Calculated properties

Sr5Si2P6 (Pbam, no. 55), 300 K | r2SCAN+rVV10 | lattice thermal conductivity along the a axis within a single 100 nm grain: 1.6 W/(m·K) | single-grain lattice thermal conductivity κl (b axis, 100 nm grain): 1.4 W/(m·K) | c-axis lattice thermal conductivity of a single 100 nm grain: 4.2 W/(m·K)
GeSiS4 (I-4), at 300 K | r2SCAN meta-GGA | lattice thermal conductivity along the a axis within a single 100 nm grain: 5.3 W/(m·K) | single-grain lattice thermal conductivity κl (b axis, 100 nm grain): 5.3 W/(m·K) | c-axis lattice thermal conductivity of a single 100 nm grain: 6.2 W/(m·K)
potassium metatitanate (Cmcm, no. 63), 300 K | r2SCAN meta-GGA | lattice thermal conductivity along the a axis within a single 100 nm grain: 1.1 W/(m·K) | single-grain lattice thermal conductivity κl (b axis, 100 nm grain): 1.4 W/(m·K) | c-axis lattice thermal conductivity of a single 100 nm grain: 4.3 W/(m·K)
Si2BP (I-42d, no. 122), 600 K | r2SCAN meta-GGA | lattice thermal conductivity along the a axis within a single 100 nm grain: 29 W/(m·K) | single-grain lattice thermal conductivity κl (b axis, 100 nm grain): 29 W/(m·K) | c-axis lattice thermal conductivity of a single 100 nm grain: 26 W/(m·K)
SiSeS (P21/c, no. 14), 600 K | r2SCAN+rVV10 | lattice thermal conductivity along the a axis within a single 100 nm grain: 0.52 W/(m·K) | single-grain lattice thermal conductivity κl (b axis, 100 nm grain): 1.3 W/(m·K) | c-axis lattice thermal conductivity of a single 100 nm grain: 2.3 W/(m·K)
InGa2As3 (Cc, no. 9), 300 K | r2SCAN+rVV10 | lattice thermal conductivity along the a axis within a single 100 nm grain: 6.8 W/(m·K) | single-grain lattice thermal conductivity κl (b axis, 100 nm grain): 5.8 W/(m·K) | c-axis lattice thermal conductivity of a single 100 nm grain: 6.5 W/(m·K)
CdI2-type vanadium diiodide, 300 K | r2SCAN+U+rVV10 | lattice thermal conductivity along the a axis within a single 100 nm grain: 7.6 W/(m·K) | single-grain lattice thermal conductivity κl (b axis, 100 nm grain): 7.6 W/(m·K) | c-axis lattice thermal conductivity of a single 100 nm grain: 0.64 W/(m·K)
BaCr(AsO4)2 (C2/m, no. 12), 600 K | r2SCAN+U | lattice thermal conductivity along the a axis within a single 100 nm grain: 1.4 W/(m·K) | single-grain lattice thermal conductivity κl (b axis, 100 nm grain): 2.0 W/(m·K) | c-axis lattice thermal conductivity of a single 100 nm grain: 0.92 W/(m·K)
SrGaTaO5 (C2/c, no. 15), 600 K | r2SCAN meta-GGA | lattice thermal conductivity along the a axis within a single 100 nm grain: 2.2 W/(m·K) | single-grain lattice thermal conductivity κl (b axis, 100 nm grain): 1.6 W/(m·K) | c-axis lattice thermal conductivity of a single 100 nm grain: 2.1 W/(m·K)
CaTe3O8 (C2/c), at 300 K | r2SCAN meta-GGA | lattice thermal conductivity along the a axis within a single 100 nm grain: 2.9 W/(m·K) | single-grain lattice thermal conductivity κl (b axis, 100 nm grain): 1.9 W/(m·K) | c-axis lattice thermal conductivity of a single 100 nm grain: 3.7 W/(m·K)
CuAlGeTe4 (I-4, no. 82), 600 K | r2SCAN+rVV10 | lattice thermal conductivity along the a axis within a single 100 nm grain: 1.8 W/(m·K) | single-grain lattice thermal conductivity κl (b axis, 100 nm grain): 1.8 W/(m·K) | c-axis lattice thermal conductivity of a single 100 nm grain: 1.6 W/(m·K)
Cu2GaAlTe4 (I-42m), at 600 K | r2SCAN+rVV10 | lattice thermal conductivity along the a axis within a single 100 nm grain: 3.2 W/(m·K) | single-grain lattice thermal conductivity κl (b axis, 100 nm grain): 3.2 W/(m·K) | c-axis lattice thermal conductivity of a single 100 nm grain: 2.4 W/(m·K)
Gd2OS2 (P21/c, no. 14), 300 K | r2SCAN meta-GGA | lattice thermal conductivity along the a axis within a single 100 nm grain: 2.1 W/(m·K) | single-grain lattice thermal conductivity κl (b axis, 100 nm grain): 2.7 W/(m·K) | c-axis lattice thermal conductivity of a single 100 nm grain: 2.4 W/(m·K)
zirconium pentatelluride (Cmcm, no. 63), 300 K | r2SCAN+rVV10 | lattice thermal conductivity along the a axis within a single 100 nm grain: 3.0 W/(m·K) | single-grain lattice thermal conductivity κl (b axis, 100 nm grain): 0.38 W/(m·K) | c-axis lattice thermal conductivity of a single 100 nm grain: 1.5 W/(m·K)
barium hexagallate (P63mc, no. 186), 600 K | r2SCAN meta-GGA | lattice thermal conductivity along the a axis within a single 100 nm grain: 2.1 W/(m·K) | single-grain lattice thermal conductivity κl (b axis, 100 nm grain): 2.1 W/(m·K) | c-axis lattice thermal conductivity of a single 100 nm grain: 1.6 W/(m·K)
TiGeMoO6 (P-31c, no. 163), 600 K | r2SCAN+U | lattice thermal conductivity along the a axis within a single 100 nm grain: 3.9 W/(m·K) | single-grain lattice thermal conductivity κl (b axis, 100 nm grain): 3.9 W/(m·K) | c-axis lattice thermal conductivity of a single 100 nm grain: 4.0 W/(m·K)
Pm2O3 (P-3m1), at 300 K | r2SCAN meta-GGA | lattice thermal conductivity along the a axis within a single 100 nm grain: 4.3 W/(m·K) | single-grain lattice thermal conductivity κl (b axis, 100 nm grain): 4.3 W/(m·K) | c-axis lattice thermal conductivity of a single 100 nm grain: 3.9 W/(m·K)
BaSr3Zr4O12 (Pm, no. 6), 300 K | r2SCAN meta-GGA | lattice thermal conductivity along the a axis within a single 100 nm grain: 2.3 W/(m·K) | single-grain lattice thermal conductivity κl (b axis, 100 nm grain): 2.2 W/(m·K) | c-axis lattice thermal conductivity of a single 100 nm grain: 2.2 W/(m·K)
KZn(CO3)F (P-6c2, no. 188), 300 K | r2SCAN meta-GGA | lattice thermal conductivity along the a axis within a single 100 nm grain: 1.0 W/(m·K) | single-grain lattice thermal conductivity κl (b axis, 100 nm grain): 1.0 W/(m·K)
monoclinic barium disilicate, 300 K | r2SCAN meta-GGA | lattice thermal conductivity along the a axis within a single 100 nm grain: 1.3 W/(m·K) | c-axis lattice thermal conductivity of a single 100 nm grain: 0.66 W/(m·K)
Ga4TeSe3 (P63mc, no. 186), 600 K | r2SCAN+rVV10 | lattice thermal conductivity along the a axis within a single 100 nm grain: 5.3 W/(m·K) | single-grain lattice thermal conductivity κl (b axis, 100 nm grain): 5.3 W/(m·K) | c-axis lattice thermal conductivity of a single 100 nm grain: 0.26 W/(m·K)
Mg2PSe (R3m, no. 160), 300 K | r2SCAN meta-GGA | lattice thermal conductivity along the a axis within a single 100 nm grain: 2.4 W/(m·K) | single-grain lattice thermal conductivity κl (b axis, 100 nm grain): 2.4 W/(m·K) | c-axis lattice thermal conductivity of a single 100 nm grain: 1.4 W/(m·K)
Mg2MnCr3S8 (R-3m), at 300 K | r2SCAN meta-GGA (remark: metallic, and in good metals electrons carry most of the heat; the lattice part leaves out scattering by electrons, so may be too high) | lattice thermal conductivity along the a axis within a single 100 nm grain: 5.0 W/(m·K) | single-grain lattice thermal conductivity κl (b axis, 100 nm grain): 5.0 W/(m·K) | c-axis lattice thermal conductivity of a single 100 nm grain: 3.7 W/(m·K)
Gd6BiO12 (R-3), at 600 K | r2SCAN meta-GGA (remark: metallic, and in good metals electrons carry most of the heat; the lattice part leaves out scattering by electrons, so may be too high) | lattice thermal conductivity along the a axis within a single 100 nm grain: 2.3 W/(m·K) | single-grain lattice thermal conductivity κl (b axis, 100 nm grain): 2.3 W/(m·K) | c-axis lattice thermal conductivity of a single 100 nm grain: 2.5 W/(m·K)